DFT results

tetragonal Al2Pd5Sc (I4/mmm, tetragonal) by r2SCAN meta-GGA → resistivity × MFP, worst axis 33.3 ×10⁻¹⁶ Ω m²
CaNi4Cu (P-6m2) by r2SCAN meta-GGA → resistivity × MFP, worst axis 14.1 ×10⁻¹⁶ Ω m², current spin polarization 31 %
rhombohedral Ag16InSr2 (R3m, rhombohedral) by r2SCAN meta-GGA → resistivity × MFP, worst axis 17.3 ×10⁻¹⁶ Ω m²
Sr3Fe2PtO9 (P-3m1) by r²SCAN+U → resistivity × MFP, worst axis 59.1 ×10⁻¹⁶ Ω m², current spin polarization -16 %
Ti4NbSiSb2 (I4/mcm) by r2SCAN meta-GGA → resistivity × MFP, worst axis 23.9 ×10⁻¹⁶ Ω m²
triclinic Au2Pd2Zn5 (P-1, triclinic) by r2SCAN meta-GGA → resistivity × MFP, worst axis 12.3 ×10⁻¹⁶ Ω m²
rhombohedral Bi3Pd2 (R-3c, rhombohedral) by r²SCAN+rVV10 → resistivity × MFP, worst axis 17.0 ×10⁻¹⁶ Ω m²
Ba4Au9Al13 (P-6m2) by r2SCAN meta-GGA → resistivity × MFP, worst axis 38.6 ×10⁻¹⁶ Ω m²
orthorhombic Ga3Y2Zn (Imm2, orthorhombic) by r2SCAN meta-GGA → resistivity × MFP, worst axis 16.2 ×10⁻¹⁶ Ω m²
NiGe2P3 (Imm2) by r2SCAN meta-GGA → resistivity × MFP, worst axis 39.7 ×10⁻¹⁶ Ω m²
rhombohedral PS3Sc8Te4 (R-3m, rhombohedral) by r2SCAN meta-GGA → resistivity × MFP, worst axis 77.2 ×10⁻¹⁶ Ω m²
MgPd2Zn (P4/mmm) by r2SCAN meta-GGA → resistivity × MFP, worst axis 17.6 ×10⁻¹⁶ Ω m²
orthorhombic Cu5NiZn2 (Pbam, orthorhombic) by r2SCAN meta-GGA → resistivity × MFP, worst axis 11.3 ×10⁻¹⁶ Ω m²
orthorhombic AuPtSr (Imma, orthorhombic) by r2SCAN meta-GGA → resistivity × MFP, worst axis 29.0 ×10⁻¹⁶ Ω m²
hexagonal As4Ni6Sc (P-6m2, hexagonal) by r2SCAN meta-GGA → resistivity × MFP, worst axis 21.4 ×10⁻¹⁶ Ω m²
orthorhombic Nb3RhV2 (Cmmm, orthorhombic) by r2SCAN meta-GGA → resistivity × MFP, worst axis 17.3 ×10⁻¹⁶ Ω m²
SrVGe3 (P63/mmc) by r2SCAN meta-GGA → resistivity × MFP, worst axis 39.0 ×10⁻¹⁶ Ω m²
tetragonal AuPt4Si3Y2 (P-4m2, tetragonal) by r2SCAN meta-GGA → resistivity × MFP, worst axis 19.9 ×10⁻¹⁶ Ω m²
CuFeO (P4/nmm) by r2SCAN meta-GGA → resistivity × MFP, worst axis 165 ×10⁻¹⁶ Ω m²
TlMnTeO6 (P312) by r2SCAN meta-GGA → resistivity × MFP, worst axis 60.1 ×10⁻¹⁶ Ω m², current spin polarization -2 %
Sc6Rh2Sn (Immm) by r2SCAN meta-GGA → resistivity × MFP, worst axis 42.9 ×10⁻¹⁶ Ω m²
Sr3Cu2Si2 (C2/m) by r2SCAN meta-GGA → resistivity × MFP, worst axis 61.9 ×10⁻¹⁶ Ω m²
orthorhombic Hf2In3Zr (Cmmm, orthorhombic) by r2SCAN meta-GGA → resistivity × MFP, worst axis 16.0 ×10⁻¹⁶ Ω m²
monoclinic As2PtSr2 (C2/m, monoclinic) by r²SCAN+rVV10 → resistivity × MFP, worst axis 301 ×10⁻¹⁶ Ω m²